First-principles data

Formula  Space group  Method  Result
In$_{14}$GaSn  P4/mmm  r2SCAN, with independent particles  film extinction coefficient at 193 nm 1.81; film RI at 193 nm 0.12
Ba$_4$CaTiNb$_2$O$_{12}$  R$\bar{3}$m  r2SCAN with the gap of HSE06, with independent particles  film extinction coefficient at 193 nm 1.21; film RI at 193 nm 2.20
Mn$_2$Ni$_8$Ga$_4$AlSi  R$\bar{3}$m  r2SCAN, with independent particles  film extinction coefficient at 193 nm 2.18; film RI at 193 nm 2.14; film thickness required to reach an optical density of 3 at 193 nm 48 nm